At the r²SCAN level, NiRhPdGa (F-43m, #216) shows a unscreened plasma energy of free electrons of 4.37 eV, a lowest plasmon of 16.66 eV, a sunlight absorbed by an opaque piece of 41 %, a daylight through a 10 nm film of 18 % and a mean interband ε2 from 800 to 2500 nm of 29.
At the r²SCAN level, Ag2AuSn4 (C2/m, #12) shows a unscreened plasma energy of free electrons of 6.36 eV, a least unscreened plasma energy over polarisations of 5.91 eV, a lowest plasmon of 11.98 eV, a plasmonic quality −ε1/ε2 at 633 nm of 1.0, a sunlight absorbed by an opaque piece of 23 % and a daylight through a 10 nm film of 19 %.
At the r²SCAN level, RhCuAl2 (P4/mmm) shows a unscreened plasma energy of free electrons of 6.54 eV, a least unscreened plasma energy over polarisations of 5.37 eV, a lowest plasmon of 19.08 eV, a plasmonic quality −ε1/ε2 at 633 nm of 1.4, a sunlight absorbed by an opaque piece of 35 % and a daylight through a 10 nm film of 58 %.
According to r²SCAN, La2MgPd3Al4 (P-4m2, #115) has a unscreened plasma energy of free electrons of 4.02 eV, a least unscreened plasma energy over polarisations of 2.48 eV, a lowest plasmon of 12.89 eV, a plasmonic quality −ε1/ε2 at 633 nm of 0.44, a sunlight absorbed by an opaque piece of 36 % and a daylight through a 10 nm film of 34 %.
According to r²SCAN, ScTiNiCu (F-43m, #216) has a unscreened plasma energy of free electrons of 3.75 eV, a lowest plasmon of 14.21 eV, a plasmonic quality −ε1/ε2 at 633 nm of 0.27, a sunlight absorbed by an opaque piece of 44 %, a daylight through a 10 nm film of 45 % and a mean interband ε2 from 800 to 2500 nm of 29.
According to r²SCAN, CuNiRhS4 (Imma, #74) has a unscreened plasma energy of free electrons of 1.04 eV, a least unscreened plasma energy over polarisations of 0.89 eV, a lowest plasmon of 21.62 eV, a sunlight absorbed by an opaque piece of 56 %, a daylight through a 10 nm film of 32 % and a width of hyperbolic range of 0.00 eV.
At the r²SCAN level, Ti4SiN3 (P6_3/mmc, #194) shows a unscreened plasma energy of free electrons of 4.32 eV, a least unscreened plasma energy over polarisations of 4.26 eV, a lowest plasmon of 14.20 eV, a plasmonic quality −ε1/ε2 at 633 nm of 0.47, a sunlight absorbed by an opaque piece of 35 % and a daylight through a 10 nm film of 23 %.
According to r²SCAN, Y2FePtC (P4/mmm, #123) has a unscreened plasma energy of free electrons of 3.60 eV, a least unscreened plasma energy over polarisations of 2.98 eV, a lowest plasmon of 7.43 eV, a sunlight absorbed by an opaque piece of 49 %, a daylight through a 10 nm film of 27 % and a width of hyperbolic range of 0.00 eV.
According to r²SCAN, Sc2HfInC (P4/mmm) has a unscreened plasma energy of free electrons of 3.13 eV, a least unscreened plasma energy over polarisations of 2.98 eV, a lowest plasmon of 0.77 eV, an interband onset of 1.05 eV, a width of clear window above plasmon of 0.27 eV and a sunlight absorbed by an opaque piece of 54 %.
At the r²SCAN level, YNiZn (P-62m, #189) shows a unscreened plasma energy of free electrons of 3.84 eV, a least unscreened plasma energy over polarisations of 3.20 eV, a lowest plasmon of 14.00 eV, a plasmonic quality −ε1/ε2 at 633 nm of 0.28, a sunlight absorbed by an opaque piece of 36 % and a daylight through a 10 nm film of 26 %.
At the r²SCAN level, Ca2NiPtSn4 (Amm2, #38) shows a unscreened plasma energy of free electrons of 4.52 eV, a least unscreened plasma energy over polarisations of 4.31 eV, a lowest plasmon of 13.37 eV, a sunlight absorbed by an opaque piece of 44 %, a daylight through a 10 nm film of 25 % and a width of hyperbolic range of 0.00 eV.
At the r²SCAN level, YCo3C (Pm-3m, #221) shows a unscreened plasma energy of free electrons of 2.92 eV, a lowest plasmon of 14.94 eV, a sunlight absorbed by an opaque piece of 53 %, a daylight through a 10 nm film of 24 % and a mean interband ε2 from 800 to 2500 nm of 16.
According to r²SCAN, Rh4PdZn5 (P4/mmm, #123) has a unscreened plasma energy of free electrons of 6.17 eV, a least unscreened plasma energy over polarisations of 5.37 eV, a lowest plasmon of 19.13 eV, a plasmonic quality −ε1/ε2 at 633 nm of 0.09, a sunlight absorbed by an opaque piece of 37 % and a daylight through a 10 nm film of 29 %.
According to r²SCAN, YSnSi (Cmcm, #63) has a unscreened plasma energy of free electrons of 5.25 eV, a least unscreened plasma energy over polarisations of 3.20 eV, a lowest plasmon of 14.59 eV, a sunlight absorbed by an opaque piece of 41 %, a daylight through a 10 nm film of 27 % and a width of hyperbolic range of 0.00 eV.
According to r²SCAN, LaNiRhGa2 (P4/nmm, #129) has a unscreened plasma energy of free electrons of 3.72 eV, a least unscreened plasma energy over polarisations of 2.82 eV, a lowest plasmon of 12.70 eV, a plasmonic quality −ε1/ε2 at 633 nm of 0.08, a sunlight absorbed by an opaque piece of 39 % and a daylight through a 10 nm film of 24 %.
According to r²SCAN, BaCa2MgIn4 (R-3m, #166) has a unscreened plasma energy of free electrons of 2.42 eV, a least unscreened plasma energy over polarisations of 1.90 eV, a lowest plasmon of 10.28 eV, a plasmonic quality −ε1/ε2 at 633 nm of 0.67, a sunlight absorbed by an opaque piece of 35 % and a daylight through a 10 nm film of 28 %.
At the r²SCAN level, Pr3Ni6Si2 (Im-3m, #229) shows a unscreened plasma energy of free electrons of 1.50 eV, a lowest plasmon of 14.58 eV, a plasmonic quality −ε1/ε2 at 633 nm of 0.56, a sunlight absorbed by an opaque piece of 39 %, a daylight through a 10 nm film of 27 % and a mean interband ε2 from 800 to 2500 nm of 47.
At the r²SCAN level, Ti2V3Mo4 (P-3m1, #164) shows a unscreened plasma energy of free electrons of 4.64 eV, a lowest plasmon of 11.04 eV, a plasmonic quality −ε1/ε2 at 633 nm of 0.04, a sunlight absorbed by an opaque piece of 33 %, a daylight through a 10 nm film of 15 % and a width of hyperbolic range of 0.00 eV.
According to r²SCAN, ScHf2Zr3 (P-62m, #189) has a unscreened plasma energy of free electrons of 3.19 eV, a least unscreened plasma energy over polarisations of 2.75 eV, a lowest plasmon of 7.55 eV, a sunlight absorbed by an opaque piece of 40 %, a daylight through a 10 nm film of 16 % and a width of hyperbolic range of 0.00 eV.
At the r²SCAN level, Y3ScZn2 (P4/mmm, #123) shows a unscreened plasma energy of free electrons of 3.16 eV, a least unscreened plasma energy over polarisations of 2.26 eV, a lowest plasmon of 12.58 eV, a sunlight absorbed by an opaque piece of 47 %, a daylight through a 10 nm film of 29 % and a width of hyperbolic range of 0.00 eV.
At the r²SCAN level, Ca3Zn9Ga2 (Immm, #71) shows a unscreened plasma energy of free electrons of 5.00 eV, a least unscreened plasma energy over polarisations of 4.41 eV, a lowest plasmon of 12.06 eV, a plasmonic quality −ε1/ε2 at 633 nm of 0.55, a sunlight absorbed by an opaque piece of 28 % and a daylight through a 10 nm film of 19 %.
According to r²SCAN, NbNiSi (Pnma) has a unscreened plasma energy of free electrons of 2.66 eV, a least unscreened plasma energy over polarisations of 2.26 eV, a lowest plasmon of 20.99 eV, a sunlight absorbed by an opaque piece of 47 %, a daylight through a 10 nm film of 21 % and a width of hyperbolic range of 0.00 eV.
According to r²SCAN, RhPtBi2 (P-3m1, #164) has a unscreened plasma energy of free electrons of 6.31 eV, a least unscreened plasma energy over polarisations of 5.76 eV, a lowest plasmon of 13.99 eV, a plasmonic quality −ε1/ε2 at 633 nm of 0.67, a sunlight absorbed by an opaque piece of 31 % and a daylight through a 10 nm film of 26 %.
At the r²SCAN level, Y5RuPd4 (P4/mmm, #123) shows a unscreened plasma energy of free electrons of 5.03 eV, a least unscreened plasma energy over polarisations of 4.97 eV, a lowest plasmon of 11.26 eV, a plasmonic quality −ε1/ε2 at 633 nm of 0.55, a sunlight absorbed by an opaque piece of 39 % and a daylight through a 10 nm film of 41 %.